Calculations on tetragonal Ti3Ru2Ga [P4/mmm] with LDA yield a unit cell volume (Z = 1) of 85.19 Å³.
Calculations on trigonal Zn3WO5 [P3] with r²SCAN yield a unit cell volume (54 atoms) of 649.6 Å³.
With r2SCAN+rVV10, we obtain for triclinic CuGaMoO5 [P-1] a unit cell volume (32 atoms) of 369.6 Å³.
With r²SCAN, we obtain for monoclinic Ba2CaSnTe4 [P2/m] a unit cell volume (Z = 1) of 305.4 Å³.
With r2SCAN+D3(BJ)+SOC, we obtain for rhombohedral ScIr2Ga4 [R-3m] a unit cell volume (hexagonal axes, 21 atoms) of 331.6 Å³.
With PET-MAD-S 1.6 (machine-learned potential), we obtain for tetragonal CaAg3 [I4/mmm] a unit cell volume of 162.7 Å³ and a number of formula units Z of 2.
Calculations on orthorhombic GdYMn2Fe2Si4 [C222] with SevenNet-l3i5 (machine-learned potential) yield a unit cell volume of 311.0 Å³, a number of atoms in the cell of 20 and a volume per atom of 15.55 Å³.
Calculations on orthorhombic TaMo5W3 [Imm2] with r²SCAN yield a unit cell volume (Z = 2) of 288.2 Å³.
With r2SCAN+rVV10, we obtain for monoclinic Co2Nb4Se13 [C2/m] a unit cell volume (38 atoms) of 829.5 Å³.
With SCAN+rVV10, we obtain for orthorhombic In2Al2As3Sb [Fmm2] a unit cell volume of 854.0 Å³ and a number of atoms in the cell of 32.
Calculations on orthorhombic Ba2PtCuSb2 [Amm2] with vdW-DF2 yield a unit cell volume of 392.2 Å³, a number of formula units Z of 2 and a volume per atom of 32.68 Å³.
Calculations on hexagonal Y4AlN3 [P6_3/mmc] with r²SCAN yield a unit cell volume of 279.5 Å³ and a number of formula units Z of 2.
With WC, we obtain for cubic LiHfIrGe [F-43m] a unit cell volume of 239.5 Å³, a number of formula units Z of 4 and a volume per atom of 14.97 Å³.
Calculations on L12 Ni3Si with LDA yield a unit cell volume (4 atoms) of 40.26 Å³.
Calculations on distorted inverse spinel LiCuVO4 with GGA-PBEsol yield a unit cell volume (28 atoms) of 282.2 Å³ and a volume per atom of 10.08 Å³.
Calculations on cubic Cs2TaCl6 [Fm-3m] with GGA-PBEsol yield a unit cell volume of 1066 Å³ and a number of formula units Z of 4.
With GGA-PBE, we obtain for orthorhombic Ba2Co3P4 [Ibam] a unit cell volume (36 atoms) of 776.5 Å³.
Calculations on tetragonal HfPdZn2 [P4/mmm] with HSE yield a unit cell volume (4 atoms) of 66.45 Å³ and a volume per atom of 16.61 Å³.
With r²SCAN, we obtain for monoclinic Sc2S3 [C2/m] a unit cell volume (Z = 4) of 425.8 Å³.
With r²SCAN, we obtain for tetragonal YC2 a unit cell volume of 83.58 Å³ and a number of formula units Z of 2.
With r²SCAN, we obtain for rhombohedral AsP3 [R3] a unit cell volume (hexagonal axes) of 248.8 Å³ and a number of atoms in the cell of 12.
With SevenNet-0 (machine-learned potential), we obtain for tetragonal V2Se5 [I4/mmm] a unit cell volume (14 atoms) of 516.2 Å³.
With GGA-PBE, we obtain for orthorhombic HfZr2SiO8 [Pmm2] a unit cell volume (Z = 1) of 131.5 Å³ and a volume per atom of 10.96 Å³.
With GGA-PBEsol, we obtain for orthorhombic Zn7Cu [Fmmm] a unit cell volume (32 atoms) of 435.7 Å³.
Calculations on CdHg2Te3 [Imm2] with GGA-PBEsol yield a unit cell volume (12 atoms) of 413.8 Å³ and a volume per atom of 34.48 Å³.
With GGA-PBEsol, we obtain for Cd2Si2AsSb3 [C2] a unit cell volume (16 atoms) of 449.9 Å³ and a volume per atom of 28.12 Å³.
Calculations on defect chalcopyrite ZnGa2Te4 with r²SCAN yield a unit cell volume of 430.3 Å³ and a number of atoms in the cell of 14.
Calculations on cubic PtCuGaCd [F-43m] with GGA-PBEsol yield a unit cell volume of 242.0 Å³, a number of formula units Z of 4 and a volume per atom of 15.12 Å³.
With GGA-PBEsol, we obtain for Ag5Tl3 [C2/m] (remark: doubtful: the cells may differ in a second way, such as a distortion that only some of them made, so their differences needn't come from the stated change) a unit cell volume of 321.5 Å³ and a number of atoms in the cell of 16.
With PET-OMat-S (machine-learned potential), we obtain for RhCo6 [Cmcm] a unit cell volume of 340.8 Å³ and a number of atoms in the cell of 28.
With GGA-PBE, we obtain for hexagonal ZrRhGa [P-62m] a unit cell volume of 154.5 Å³, a number of formula units Z of 3 and a volume per atom of 17.17 Å³.
Calculations on LaPtSb [P63/mmc] with r²SCAN yield a unit cell volume (Z = 4) of 306.5 Å³.